| Compound | Space group | Theory | Result |
|---|---|---|---|
| triclinic C7H8O2Te | P-1 | HSE06+D3 | unit-cell volume (Z = 2) 396.5 Å³ |
| tetragonal CsBaFe4As4 | P4/mmm | r2SCAN meta-GGA | unit-cell volume 229.2 Å³; number of formula units Z 1; volume per atom 22.92 Å³ |
| tetragonal TiNiSi2 | P4/nmm | r2SCAN+rVV10 | unit-cell volume (Z = 2) 105.1 Å³ |
| Pb2SSe | R-3m | DFT (PBEsol) | unit-cell volume (hexagonal axes, 12 atoms) 324.2 Å³ |
| tetragonal PbSn4Se5 | I4/mmm | PET-OMAD-S (machine-learned potential) | unit-cell volume 534.4 Å³; number of formula units Z 2; volume per atom 26.72 Å³ |
| ScIr7 | Fm-3m | r2SCAN meta-GGA | unit-cell volume (32 atoms) 465.3 Å³ |
| cubic LaRu4P12 | Im-3 | r2SCAN, at 300 K with vibrations | unit-cell volume (34 atoms) 532.8 Å³ |
| hexagonal InBGe | P6_3/mmc | PET-OMAD-S (machine-learned potential) | unit-cell volume 111.8 Å³; number of atoms in the cell 6 |
| tetragonal PtPdSi4 | P4/mmm | r2SCAN+SOC | unit-cell volume (6 atoms) 95.73 Å³ |
| monoclinic Mg10Al3Cd | Cm | DFT (PBE) | unit-cell volume 608.8 Å³; number of atoms in the cell 28 |
| tetragonal CuGaF2Cl2 | P4mm | DFT-LDA | unit-cell volume 87.13 Å³; number of atoms in the cell 6; volume per atom 14.52 Å³ |
| GaIBr | C2/m | r2SCAN+D3(BJ) | unit-cell volume 451.2 Å³; number of atoms in the cell 12 |